GGA-PBEsol gives SnSi2 (P-3m1, #164) a volume of the conventional unit cell of 143.1 Å³, a number of atoms in the cell of 6 and a volume per atom of 23.85 Å³.
r2SCAN+U gives Pb2NiNpO8 (Cmmm, #65) a volume of the conventional unit cell (Z = 2) of 322.3 Å³.
HSE gives silicon disulfide (SiS2) (I-42d, #122) a conventional cell volume (36 atoms) of 919.4 Å³ and a volume per atom of 25.54 Å³.
HISS gives TiCo (Pnma, #62) (remark: doubtful: it relaxed to a cell whose proportions differ from the given one's by over 8%) a conventional cell volume of 101.9 Å³ and a number of atoms in the cell of 8.
r²SCAN gives YThSbTe (R3m, #160) a unit cell volume (hexagonal axes, Z = 3) of 370.6 Å³.
PET-OMat-S (machine-learned potential) predicts that Sr2BiI (P4/mmm, #123) has a volume of the conventional unit cell of 160.9 Å³ and a number of formula units Z of 1.
GGA-PBEsol predicts that aluminum niobate (AlNbO4) (P21/c, #14) has a unit cell volume of 112.6 Å³, a number of formula units Z of 2 and a volume per atom of 9.387 Å³.
r2SCAN+rVV10 gives bromine nitrate (NO3Br) (P212121, #19) a cell volume of 305.0 Å³, a number of atoms in the cell of 20 and a volume per atom of 15.25 Å³.
r²SCAN gives FrRbRaSrBi2 (Pmc21, #26) a unit cell volume of 592.2 Å³ and a number of formula units Z of 2.
r²SCAN gives CuPtCd4 (P4/mmm, #123) a unit cell volume (6 atoms) of 125.2 Å³.
N12 gives AgCu7 (Fm-3m) a unit-cell volume of 396.1 Å³ and a number of atoms in the cell of 32.
vdW-DF3-opt2 predicts that YNbCN (P-6m2, #187) has a conventional cell volume of 101.1 Å³ and a number of formula units Z of 2.